Computed values

HgIn2Se2 [P-6m2, No. 187], gap: HSE06, wavelength: 589, thickness: 500 by r²SCAN with spin-orbit coupling, by independent particles and with the shift to HSE06's gap → spread of the onset of absorption between polarisations with spin-orbit coupling 1.14 eV, absorption coefficient at 589 nm with spin-orbit coupling 2.40 per μm, limiting solar efficiency of a film 500 nm thick with spin-orbit coupling 28.0 %, electronic permittivity by independent particles with spin-orbit coupling 7.76
AgAu3Se2 [R-3m, No. 166], gap: HSE06, wavelength: 589, thickness: 500 by r²SCAN with spin-orbit coupling, by independent particles and with the shift to HSE06's gap → spread of the onset of absorption between polarisations with spin-orbit coupling 0.00 eV, absorption coefficient at 589 nm with spin-orbit coupling 12.49 per μm, limiting solar efficiency of a film 500 nm thick with spin-orbit coupling 19.5 %, electronic permittivity by independent particles with spin-orbit coupling 10.55